Simulation summary

As₂Te₃ [P2₁/c, monoclinic] was studied in r²SCAN+D4, where its weighted surface energy of the Wulff shape equals 0.25 J/m², its percentage area of the main crystallographic form in the equilibrium habit equals 48 %, its equilibrium crystal shape (ECS) flatness equals 1.67, its elongation of the equilibrium crystal shape equals 1.28, its sphericity Ψ of the equilibrium particle shape equals 0.80 and its formation energy of a 5 nm nanoparticle equals 0.091 eV atom⁻¹. Within DFT-r2SCAN, Ta₄BC₃ [Pm3̄m, cubic] is found to have a weighted surface energy of the Wulff shape of 1.71 J/m², a percentage area of the main crystallographic form in the equilibrium habit of 100 %, an equilibrium crystal shape (ECS) flatness of 1, an elongation of the equilibrium crystal shape of 1 and a formation energy of a 5 nm nanoparticle of -0.528 eV atom⁻¹.